MoCoGe (Pnma) | DFT-PBEsol | unit cell volume 156.4 Å³ | number of formula units Z 4
Au4OS (P-43m) | MACE-MPA-0 (machine-learned potential) | cell volume (Z = 1) 125.2 Å³
TiNi2ZnSb2 (P-4m2) | DFT-PBE | volume of the conventional unit cell 105.7 Å³ | number of formula units Z 1
GeTiO3 (P4mm) | DFT-PBEsol | volume of the unit cell 61.69 Å³ | number of atoms in the cell 5